{"compound": "AlInMnSe4", "space_group": "I-4", "method": "r²SCAN+rVV10", "electrons per atom (filled shells, Se 4p)": 4.7, "band centre from the valence band top (filled shells, Se 4p) [eV]": -2.26}
{"compound": "Rh4FeSc3", "space_group": "P4/mmm", "method": "DFT (r2SCAN)", "electrons per atom (filled shells, Sc 3d)": 1.8, "band centre from the Fermi level (filled shells, Sc 3d) [eV]": -2.76, "electrons per atom (filled shells, Fe 3d)": 6.4, "band centre from the Fermi level (filled shells, Fe 3d) [eV]": -4.25, "electrons per atom (filled shells, Rh 4d)": 8.4, "band centre from the Fermi level (filled shells, Rh 4d) [eV]": -2.99}
{"compound": "CoNiPt2", "space_group": "Pmmm", "method": "DFT (r2SCAN)", "electrons per atom (filled shells, Co 3d)": 7.6, "band centre from the Fermi level (filled shells, Co 3d) [eV]": -2.83, "electrons per atom (filled shells, Ni 3d)": 8.7, "band centre from the Fermi level (filled shells, Ni 3d) [eV]": -2.08, "electrons per atom (filled shells, Pt 5d)": 9.0, "band centre from the Fermi level (filled shells, Pt 5d) [eV]": -3.75}
{"compound": "AgRb2Cs3Cl6", "space_group": "C2/m", "method": "r²SCAN+rVV10", "electrons per atom (filled shells, Cs 5p)": 6.0, "band centre from the valence band top (filled shells, Cs 5p) [eV]": -7.25, "electrons per atom (filled shells, Rb 4p)": 6.0, "band centre from the valence band top (filled shells, Rb 4p) [eV]": -9.38, "electrons per atom (filled shells, Ag 4d)": 10, "band centre from the valence band top (filled shells, Ag 4d) [eV]": -1.23}
{"compound": "AlPdPr", "space_group": "P-62m", "method": "DFT (r2SCAN)", "electrons per atom (filled shells, Pr 5d)": 2.2, "band centre from the Fermi level (filled shells, Pr 5d) [eV]": -2.26, "electrons per atom (filled shells, Pd 4d)": 9.2, "band centre from the Fermi level (filled shells, Pd 4d) [eV]": -3.53, "electrons per atom (filled shells, Al 3p)": 2.2, "band centre from the Fermi level (filled shells, Al 3p) [eV]": -2.37}
{"compound": "Sn2ZnGd", "space_group": "P4/nmm", "method": "DFT (r2SCAN)", "electrons per atom (filled shells, Gd 5d)": 2.5, "band centre from the Fermi level (filled shells, Gd 5d) [eV]": -2.33, "electrons per atom (filled shells, Gd 4f)": 7.0, "band centre from the Fermi level (filled shells, Gd 4f) [eV]": -5.45, "electrons per atom (filled shells, Zn 3d)": 10, "band centre from the Fermi level (filled shells, Zn 3d) [eV]": -7.72}
{"compound": "Sr6TeS4", "space_group": "Cmcm", "method": "r²SCAN+rVV10", "electrons per atom (filled shells, Te 5s)": 1.8, "band centre from the Fermi level (filled shells, Te 5s) [eV]": -12.56, "electrons per atom (filled shells, Te 5p)": 5.3, "band centre from the Fermi level (filled shells, Te 5p) [eV]": -4.18, "electrons per atom (filled shells, S 3p)": 5.4, "band centre from the Fermi level (filled shells, S 3p) [eV]": -4.49}
{"compound": "InIr4Sb12", "space_group": "Im-3", "method": "DFT (r2SCAN)", "electrons per atom (filled shells, Ir 5d)": 8.1, "band centre from the Fermi level (filled shells, Ir 5d) [eV]": -3.69, "electrons per atom (filled shells, In 5s)": 1.7, "band centre from the Fermi level (filled shells, In 5s) [eV]": -4.61, "electrons per atom (filled shells, In 5p)": 1.3, "electrons per atom (filled shells, Sb 5s)": 1.7}
{"compound": "SnPdGe", "space_group": "F-43m", "method": "DFT (r2SCAN)", "electrons per atom (filled shells, Pd 4d)": 9.3, "band centre from the Fermi level (filled shells, Pd 4d) [eV]": -3.93, "electrons per atom (filled shells, Sn 5s)": 1.4, "band centre from the Fermi level (filled shells, Sn 5s) [eV]": -7.46, "electrons per atom (filled shells, Sn 5p)": 2.3, "band centre from the Fermi level (filled shells, Sn 5p) [eV]": -3.79}
{"compound": "HfMg2Sc2", "space_group": "I4/mmm", "method": "DFT (r2SCAN)", "electrons per atom (filled shells, Sc 3d)": 1.9, "band centre from the Fermi level (filled shells, Sc 3d) [eV]": -1.09, "electrons per atom (filled shells, Hf 5d)": 3.2, "band centre from the Fermi level (filled shells, Hf 5d) [eV]": -1.18}
{"compound": "AgCu2Pd2Y", "space_group": "Imm2", "method": "DFT (r2SCAN)", "electrons per atom (filled shells, Y 4d)": 2.1, "band centre from the Fermi level (filled shells, Y 4d) [eV]": -2.90, "electrons per atom (filled shells, Pd 4d)": 9.4, "band centre from the Fermi level (filled shells, Pd 4d) [eV]": -3.20, "electrons per atom (filled shells, Cu 3d)": 9.7, "band centre from the Fermi level (filled shells, Cu 3d) [eV]": -2.93}
{"compound": "In3Gd5O", "space_group": "I4/mcm", "method": "DFT (r2SCAN)", "electrons per atom (filled shells, In 5p)": 2.4, "band centre from the Fermi level (filled shells, In 5p) [eV]": -1.28, "electrons per atom (filled shells, O 2p)": 4.7, "band centre from the Fermi level (filled shells, O 2p) [eV]": -5.52}